Computed values

[r²SCAN] intermetallic V6FeRh (Cmmm): interband part of Im ε(ω) at a photon energy of 3 eV = 25, interband part of Im ε(ω) at a photon energy of 5 eV = 9.7
[r²SCAN+rVV10] Ag3VTe4 (silver vanadium telluride) (Pmn21): E_above_hull = 161 meV/atom, E_coh per atom = 3.15 eV per atom, ρ = 6.11 g/cm³, formation energy with SOC = -0.083 eV per atom